DFT results

With r²SCAN, we obtain for iron dititanate (Cmcm) a shear modulus of 62 GPa and a Young's modulus of 168 GPa.

Calculations on Ti4Pd3Cu4 (Immm) with r²SCAN yield a states at the Fermi level of 0.63 per eV per atom.

With r2SCAN + SOC, we obtain for C4H10I3NOPb (P212121) a valence spin splitting of 24 meV and a conduction spin splitting of 31 meV.

Calculations on a (111) slab of Ba2SnS3F2 (Pnma) (outermost layer 2 S, subsurface a half layer of Sn, a half layer of S and Sn) with r²SCAN yield a surface energy of 0.51 J/m2.

Calculations on Y2Se2S (Cmcm) with r2SCAN + SOC (remark: The undoped crystal's own electrons and holes change the coefficient by 10 μV/K or more up to 10¹⁸ per cm³ at 900 K, and the second set's often at heavier doping and lower temperature too. Those values hang on the gap, and on giving electrons and holes the same relaxation time. r2SCAN usually makes a gap too narrow. HSE06 gives these bands a gap of 1.27 eV) yield a undoped conductivity over relaxation time (a, 600 K) of 0.00062 ×10¹⁸ per Ω m s, a undoped conductivity over relaxation time (a, 900 K) of 0.020 ×10¹⁸ per Ω m s, a undoped conductivity over relaxation time (b, 600 K) of 0.00049 ×10¹⁸ per Ω m s, a undoped conductivity over relaxation time (b, 900 K) of 0.016 ×10¹⁸ per Ω m s, a undoped conductivity over relaxation time (c, 600 K) of 0.00081 ×10¹⁸ per Ω m s and a undoped conductivity over relaxation time (c, 900 K) of 0.025 ×10¹⁸ per Ω m s.

Calculations on Li2EuSiO4 (P3121) (at 300 K) with r²SCAN yield a lattice thermal conductivity (a) of 3.5 W/(m K), a lattice thermal conductivity (b) of 3.5 W/(m K) and a lattice thermal conductivity (c) of 3.3 W/(m K).

Calculations on PZO (Imma) with r²SCAN yield an electron density of states mass of 0.36 m_e, an effective density of conduction states at 300 K of 5.5e+18 per cm³, a distance to the next conduction band of 0.95 eV, a hole mass of 0.89 m_e, a hole density of states mass of 1.4 m_e and an effective density of valence states at 300 K of 4e+19 per cm³.

Calculations on CaZn2O3 (Immm) with optB88-vdW yield a bulk modulus of 129 GPa.

Calculations on La2OS2 (Pnma) (600 K) with r²SCAN yield a lattice thermal conductivity of 1.6 W/(m K), an isotopically pure lattice thermal conductivity of 1.6 W/(m K), a lattice thermal conductivity in 100 nm grains of 1.3 W/(m K), a lattice thermal diffusivity of 0.92 mm²/s, an isochoric heat capacity of 1.73 MJ/(m³ K) and a heat capacity weighted anharmonic linewidth percent of frequency of 4.5.

With r2SCAN+rVV10, we obtain for Pmmn RuB2(100) on I222 Ag2BaSnS4(010) (remark: this method failed a lab check: work of separation) a work of separation of 1.42 J/m².

Calculations on a random mixed crystal of BxGa1−xP (x = 0.967) (P63mc) with r²SCAN yield a mixing energy of 30.8 meV/atom, an interaction parameter of 1.911 eV per shared site, a density of 3.05 g/cm³ and a volume above Vegard's law of 0.0 %.

Calculations on CaAgAl4 (C2/m) with r²SCAN yield a states at the Fermi level of 0.37 per eV per atom.